Calculated properties

PET-OMat-S (machine-learned potential) predicts that V2FePt3 [No. 65] (remark: not the ground state) has a conventional cell volume (12 atoms) of 167.9 Å³ and a volume per atom of 13.99 Å³.
r2SCAN gives LaYCu2 [No. 225] a volume of the conventional unit cell (Z = 4) of 361.3 Å³ and a volume per atom of 22.58 Å³.